Computed values

r²SCAN with HSE06 band edges run on ordered Hf0.5Zr0.5O2 (space group P-1), cobalt-on-hafnium substitution (CoHf) finished: unpaired-spin count for q = +1 = 2, unpaired-spin count for q = 0 = 1, unpaired-spin count for q = -1 = 4, unpaired-spin count for q = -2 = 3, unpaired-spin count for q = -3 = 2
r²SCAN with HSE06 band edges run on GaZn3AgS5 (space group P1), nickel-on-zinc substitution (NiZn), Wyckoff position 1a (0.01, 0.79, 0.41) (remark: further charges may be stable) finished: unpaired-spin count for q = +1 = 3, unpaired-spin count for q = 0 = 2, unpaired-spin count for q = -1 = 1
r²SCAN with HSE06 band edges run on SrZr6O2F22 (space group P63mc), F vacancy, site 2a at 0 0 0.31 (remark: The perfect crystal gains by a distortion that a defect or a carrier set off in another calculation, so it is probably unstable at 0 K, and these numbers are for the undistorted form; Its formation energy is below zero at every Fermi level, so either the crystal takes up this defect in bulk, or a competing phase that would limit it isn't listed) finished: unpaired-spin count for q = +1 = 0.00, unpaired-spin count for q = 0 = 1, unpaired-spin count for q = -1 = 0.00
r²SCAN+rVV10 with HSE06 band edges run on Zn4TeSe3 (space group R3m), Te on Zn's site, site 3a at 0 0 0.49 (remark: further charges may be stable) finished: unpaired-spin count for q = +1 = 1, unpaired-spin count for q = 0 = 0.00, unpaired-spin count for q = -1 = 1, unpaired-spin count for q = -2 = 0.00
r²SCAN with HSE06 band edges run on BaSb2O6 (space group P-31m), nitrogen-on-oxygen substitution (NO) finished: unpaired-spin count for q = +1 = 2, unpaired-spin count for q = 0 = 1, unpaired-spin count for q = -1 = 0.00
r²SCAN with HSE06 band edges run on Ge2ON2 (space group Cmc21), oxygen on the nitrogen site (ON) finished: unpaired-spin count for q = +1 = 0.00, unpaired-spin count for q = 0 = 1, unpaired-spin count for q = -1 = 0.00
r²SCAN with HSE06 band edges run on monoclinic HfO2 (space group P21/c), manganese interstitial (Mn(i)) (remark: further charges may be stable) finished: unpaired-spin count for q = +4 = 3, unpaired-spin count for q = +3 = 4, unpaired-spin count for q = +2 = 3, unpaired-spin count for q = -1 = 2, unpaired-spin count for q = -2 = 1
r²SCAN with HSE06 band edges run on CaAlO4B (space group Ccc2), lithium-on-calcium substitution (LiCa) (remark: further charges may be stable) finished: unpaired-spin count for q = 0 = 1, unpaired-spin count for q = -1 = 0.00
r²SCAN with HSE06 band edges run on ordered ZnTe0.5S0.5 (space group Cm), zinc-site vacancy (VZn), Wyckoff position 2a (0.23, 0, 0.75) finished: unpaired-spin count for q = -1 = 1, unpaired-spin count for q = -2 = 0.00
r²SCAN with HSE06 band edges run on α-B (space group R-3m), B vacancy, site 18h at 0.14 0.86 0.14 finished: unpaired-spin count for q = 0 = 1, unpaired-spin count for q = -1 = 0.00, unpaired-spin count for q = -2 = 1
r²SCAN with HSE06 band edges run on SiC (space group P3m1), boron-on-carbon substitution (BC), Wyckoff site 1b, x = 1/3, y = 2/3, z = 0.35 (remark: further charges may be stable) finished: unpaired-spin count for q = 0 = 1, unpaired-spin count for q = -1 = 0.00
r²SCAN+rVV10 with HSE06 band edges run on Te2SeO7 (space group Pmn21), nitrogen-on-oxygen substitution (NO), on the 4b lattice site at 0.16, 0.43, 0.24 finished: unpaired-spin count for q = +3 = 0.00, unpaired-spin count for q = +2 = 1, unpaired-spin count for q = +1 = 0.00, unpaired-spin count for q = -1 = 0.00
r²SCAN with HSE06 band edges run on AlAsO4 (space group P3121), Al on As's site (remark: further charges may be stable) finished: unpaired-spin count for q = 0 = 2, unpaired-spin count for q = -1 = 1, unpaired-spin count for q = -2 = 0.00
r²SCAN+rVV10 with HSE06 band edges run on Ba2P2S6 (space group P21/c), N on S's site, site 4e at 0.14 0.21 0.96 finished: unpaired-spin count for q = +1 = 0.00, unpaired-spin count for q = 0 = 1, unpaired-spin count for q = -1 = 0.00
r²SCAN with HSE06 band edges run on ZnV2O6 (space group Pbcn), Mo on V's site (remark: further charges may be stable) finished: unpaired-spin count for q = +1 = 0.00, unpaired-spin count for q = 0 = 1
r²SCAN+rVV10 with HSE06 band edges run on ScLiCs2Cl6 (space group R-3m), magnesium-on-scandium substitution (MgSc), Wyckoff position 3a (0, 0, 0) (remark: further charges may be stable) finished: unpaired-spin count for q = 0 = 1, unpaired-spin count for q = -1 = 0.00
r²SCAN with HSE06 band edges run on MgZnS2 (space group Pmc21), S vacancy, site 2a at 0 0.17 0.39 finished: unpaired-spin count for q = +2 = 0.00, unpaired-spin count for q = 0 = 0.00, unpaired-spin count for q = -1 = 1, unpaired-spin count for q = -2 = 0.00
r²SCAN with HSE06 band edges run on double perovskite Ca2NaIO6, chlorine-on-oxygen substitution (ClO), 4e (0.26, 0.73, 0.43) finished: unpaired-spin count for q = +1 = 0.00, unpaired-spin count for q = 0 = 1, unpaired-spin count for q = -1 = 0.00
r²SCAN+rVV10 with HSE06 band edges run on ordered InTe0.5Se0.5 (space group P-6m2), selenium-site vacancy (VSe) finished: unpaired-spin count for q = 0 = 0.00, unpaired-spin count for q = -1 = 1
r²SCAN with HSE06 band edges run on chalcopyrite MgGeAs2, chromium-on-magnesium substitution (CrMg) finished: unpaired-spin count for q = +1 = 3, unpaired-spin count for q = 0 = 4, unpaired-spin count for q = -1 = 5
r²SCAN with HSE06 band edges run on GaNi2Ti2Sb (space group I-42d), nitrogen-on-antimony substitution (NSb) (remark: further charges may be stable) finished: unpaired-spin count for q = 0 = 0.00, unpaired-spin count for q = -1 = 1
r²SCAN with HSE06 band edges run on ordered In0.125Al0.875N (space group Cm), oxygen-on-nitrogen substitution (ON), on the 4b lattice site at 0.03, 0.27, 0.19 (remark: further charges may be stable) finished: unpaired-spin count for q = +1 = 0.00, unpaired-spin count for q = 0 = 1